compound & space group & functional & result \\
\hline
monoclinic AlTaO₄ (aluminum tantalate) & P2/c & PBE & unit cell volume 124.0 Å³; number of atoms in the cell 12 \\
tetragonal GaAlSb₂ & P4̄m2 & WC & cell volume (4 atoms) 115.4 Å³ \\
orthorhombic YSeF (yttrium fluoroselenide) & Pnma & HSE06 & conventional cell volume (Z = 4) 264.5 Å³ \\
monoclinic HgCd₂SSe₂ & Cm & HSE06 & unit-cell volume 335.4 Å³; number of formula units Z 2 \\